Calculated properties

We ran SCAN on HfIr<sub>3</sub>H (Pm-3m) and found that its net magnetic moment is 0.00 μB per formula unit.
When FeP (I4/mmm) is calculated with DFT (LDA), the net magnetic moment is 0.00 μB per formula unit.
We ran DFT-r2SCAN on La2Zr3SnSi3 (P21) and found that its net magnetic moment is 0.79 μB per formula unit.
We ran PBEsol+SOC on BaSrFe<sub>2</sub>S<sub>6</sub> (Fm-3m) (remark: another spin order may be lower) and found that its magnetic moment per formula unit is 6.77 μB.